Calculated properties

Crystal; Space group; Functional; Remark; Result
Ca4V2O9; P63/m; PBE+U; -; volume of the conventional unit cell (30 atoms) 396.9 Å³
C₂Nb₃V; P3m1; r2SCAN+D3(BJ); -; conventional cell volume (Z = 1) 78.96 Å³
rock salt FK; -; r2SCAN-L; -; "conventional cell volume (Z = 4) 149.6 Å³; volume per atom 18.70 Å³"
BAsO3; R3; r²SCAN; -; "cell volume V (hexagonal axes) 1437 Å³; number of formula units Z 9"
Si₄Ti₃W; Pm; GGA-PBEsol; -; cell volume (Z = 1) 114.1 Å³
AgCoB; P4/nmm; PET-OMat-S (machine-learned potential); -; unit cell volume (6 atoms) 68.94 Å³
Mg₂S₃SeZn₂; P3m1; PW91; -; "volume of the unit cell 179.5 Å³; number of formula units Z 1; volume per atom 22.44 Å³"
Sb₂Sc₃Te; C2/c; GGA-PBEsol; -; cell volume V (Z = 4) 588.0 Å³
Al₃As₂Sb; P3m1; PET-MAD-S 1.6 (machine-learned potential); -; "unit cell volume (6 atoms) 150.3 Å³; volume per atom 25.04 Å³"
Cu₃HfZr₂; P4/mmm; GGA-PBEsol; -; cell volume V (Z = 1) 99.73 Å³
Li₂Mg₃P₄Zn₂; P4̄2m; r2SCANh; -; "conventional cell volume (11 atoms) 203.3 Å³; volume per atom 18.48 Å³"
Mg5Tc2; I4/mmm; r²SCAN; -; "cell volume (14 atoms) 266.7 Å³; volume per atom 19.05 Å³"
As₂HfNi₄; P4₂/mnm; r2SCAN+rVV10; -; unit cell volume (Z = 2) 180.5 Å³
AuPt; R3̄m; GGA-PBEsol; -; cell volume V (hexagonal axes, Z = 3) 95.92 Å³
BaO₁₂SrTa₄; P2/m; GGA-PBEsol; -; "unit-cell volume 242.4 Å³; number of formula units Z 1"
NbPt2; Immm; BLYP; -; "cell volume V 101.7 Å³; number of formula units Z 2; volume per atom 16.95 Å³"
Ge₄Os₂PaY; Immm; r²SCAN; -; "unit-cell volume (Z = 4) 604.2 Å³; volume per atom 18.88 Å³"
Ag₂CuFeO₈P₂; P4̄; SevenNet-0 (machine-learned potential); doubtful: it relaxed to a cell whose proportions differ from the given one's by over 8%; "cell volume V (Z = 1) 203.0 Å³; volume per atom 14.50 Å³"
LaNiO₆SrTa; Cm; r2SCAN+U; -; "unit-cell volume 1261 Å³; number of formula units Z 10"
M'-YTaO4; P2/c; HSE; -; cell volume (Z = 2) 147.1 Å³
RbMnSbCl6; P312; r2SCAN+U+rVV10; -; "conventional cell volume (9 atoms) 278.8 Å³; volume per atom 30.98 Å³"
CrCu₃; Pm3̄m; rMS-RPBEl; "not the ground state; doubtful"; unit cell volume (4 atoms) 50.55 Å³
BeCO3; P-6; HSE; -; conventional cell volume (5 atoms) 87.45 Å³
CeO₃Sr; P3m1; GGA-PBE; -; "unit cell volume 78.72 Å³; number of atoms in the cell 5; volume per atom 15.74 Å³"
Co₂NbRu₂Zr; Imm2; PET-OMat-S (machine-learned potential); -; "cell volume 176.0 Å³; number of formula units Z 2; volume per atom 14.67 Å³"
LaZn₂; Imma; r²SCAN; -; "unit-cell volume (12 atoms) 264.8 Å³; volume per atom 22.06 Å³"
2H-Ge; -; LDA; -; volume of the conventional unit cell (4 atoms) 91.07 Å³
V₃WZr₂; R3̄m; GGA-PBEsol; -; "unit cell volume (hexagonal axes) 296.9 Å³; number of atoms in the cell 18"
orthorhombic BCr; -; SCAN+rVV10; -; "cell volume 65.21 Å³; number of formula units Z 4"
CoZn₂Zr₃; P4/mmm; GGA-PBEsol; "not the ground state; doubtful"; "volume of the unit cell 102.0 Å³; number of formula units Z 1"
Cu2GaInO4; P-3m1; SevenNet-l3i5 (machine-learned potential); -; "cell volume 101.9 Å³; number of atoms in the cell 8"
CdSnS; P3m1; r²SCAN; -; unit-cell volume (3 atoms) 71.69 Å³